Computed values

At the r2SCAN+rVV10 level, K5NaCl6 (space group C2/m) shows a Bader volume averaged over K sites of 20.9 Å3, a Bader volume averaged over Na sites of 10.1 Å3 and a Bader volume averaged over Cl sites of 38.5 Å3.

According to r2SCAN meta-GGA, Co10GeB3 (space group Fm-3m) (remark: has imaginary modes) has a minimum phonon frequency (negative if imaginary) of -191 cm⁻¹ and a maximum phonon frequency of 603 cm⁻¹.

At the r2SCAN+U level, the (1-10) surface of Sr2CoWO6 (space group P-1) (terminated by half a plane of Co over SrO2) shows a lowest empty surface level below the bottom of the conduction band of 0.26 eV and a mean in-plane tensile surface stress of -1.0 N/m.

According to MEAM (force field), CrMn2Ni (space group Fm-3m) (under biaxial strain of +3.6% in the (001) plane) has a softest optical mode frequency at q = 0 (negative if unstable) of 117.8 cm⁻¹.

At the PBEsol+SOC level, the (311) surface of L12 Ni3Al (film thickness 4.2 Å) shows a vacuum work function of 4.74 eV.

At the HSE06 hybrid DFT level, Rb4Th2(P2Se6)3 (space group P-1) shows a computed E_g of 2.34 eV.

At the vdW-DF level, Ru3IrNi2 (space group P3m1) shows an atomic volume of 13.7 Å^3/atom.

At the r2SCAN meta-GGA level, Ti substituting for Gd in M-type GdTaO4 (space group C2/c) (1 in 4) shows a net magnetic moment of the simulation cell (spin only) of 22 Bohr magnetons and a max. atomic spin moment m_s of 6.750 Bohr magnetons.

According to r2SCAN+rVV10, Ba3Te2F2 (space group C2/m) has a computed E_g of 2.20 eV.

According to r2SCAN meta-GGA, Cu2MgF6 (space group Pnnm) (evaluated at temperature T = 300 K) has a size of cubic forces relative to harmonic forces in per cent for classical thermal motion of 21, a percentage contribution of four-phonon processes to the scattering of heat-carrying phonons of 9 and a 100 × κ_C/(κ_P + κ_C) of 11.

According to r2SCAN + spin-orbit coupling, holes in the valence band of Y2Si2O7 (space group P2_1/m) has a Seebeck coefficient S at T = 600 K and doping concentration 1e+18 cm⁻³ of 753 uV/K, a Seebeck coefficient S at T = 600 K and doping concentration 1e+19 cm⁻³ of 555 uV/K, a Seebeck coefficient S at T = 600 K and doping concentration 1e+20 cm⁻³ of 358 uV/K and a Seebeck coefficient S at T = 600 K and doping concentration 1e+21 cm⁻³ of 174 uV/K.

At the G0W0 from r2SCAN, with spin-orbit coupling where it matters, averaged at 300 K, over all directions level, SrCaSn (space group Pnma) shows a G₀W₀ mean hole effective mass m_h* of 0.483 m0.